HSE06 run on ordered Ga0.25Al0.75N (Pm, no. 6), 2p3/2 core orbital of aluminum finished: core-level binding energy referenced to the VBM = 70.90 eV
r²SCAN run on Sr2RhZrO6 (C2/m) finished: atomic volume = 12.9 Å³/atom
r²SCAN run on Ti4CuZn3 (P4/mmm, no. 123) finished: reflectivity for light of wavelength 450 nm = 52 %, reflectivity for light of wavelength 550 nm = 48 %, reflectivity for light of wavelength 633 nm = 50 %, reflectivity for light of wavelength 650 nm = 50 %
r²SCAN+rVV10 run on Ra2GaGeN (P2_1/m, no. 11) finished: CBM effective mass = 0.45 m_0